When electron carriers in 3R-molybdenum(IV) sulfide is calculated with PBEsol on HSE06 bands + SOC (remark: The mobility isn't shown to be converged with the carriers' mesh of wavevectors; Its two meshes differ by a factor of 1.5 or more, so the mobility and what follows from it may be far off; The power factor isn't converged with the carriers' mesh of wavevectors), the drift mobility along the a axis at 300 K is 300 cm²/Vs and the c-axis drift mobility (300 K) is 4.7 cm²/Vs.
When holes in HfSe3 (P21/m) is calculated with PBEsol on HSE06 bands + SOC, the drift mobility μ<sub>d</sub> at T = 300 K is 65 cm²/Vs, the μ<sub>w</sub> (300 K) is 56 cm²/Vs, the diffusivity at 300 K is 1.7 cm²/s, the momentum relaxation time at 300 K is 22 fs, the relative contribution of the acoustic branches to electrical resistivity (nearest 5%) is 5 and the 300 K effective mass for conductivity calculations is 0.61 mₑ.
When electrons in MgCd3Te4 (P-43m) is calculated with PBEsol on HSE06 bands + SOC, the drift mobility μ<sub>d</sub> at T = 300 K is 800 cm²/Vs, the μ<sub>w</sub> (300 K) is 36 cm²/Vs, the diffusivity at 300 K is 21 cm²/s, the momentum relaxation time at 300 K is 61 fs, the relative contribution of the acoustic branches to electrical resistivity (nearest 5%) is 0.00 and the 300 K effective mass for conductivity calculations is 0.13 mₑ.
We ran PBEsol on HSE06 bands + SOC on p-type carriers in ordered In<sub>0.875</sub>Ga<sub>0.125</sub>P (F-43m) and found that its drift mobility μ<sub>d</sub> at T = 300 K is 180 cm²/Vs, its μ<sub>w</sub> (300 K) is 160 cm²/Vs, its diffusivity at 300 K is 4.7 cm²/s, its momentum relaxation time at 300 K is 61 fs, its relative contribution of the acoustic branches to electrical resistivity (nearest 5%) is 20 and its 300 K effective mass for conductivity calculations is 0.59 mₑ.
When electron carriers in alpha-quartz germanium oxide is calculated with PBEsol on HSE06 bands, the drift mobility μ<sub>d</sub> at T = 300 K is 97 cm²/Vs, the μ<sub>w</sub> (300 K) is 26 cm²/Vs, the diffusivity at 300 K is 2.5 cm²/s, the momentum relaxation time at 300 K is 23 fs, the relative contribution of the acoustic branches to electrical resistivity (nearest 5%) is 5 and the 300 K effective mass for conductivity calculations is 0.42 mₑ.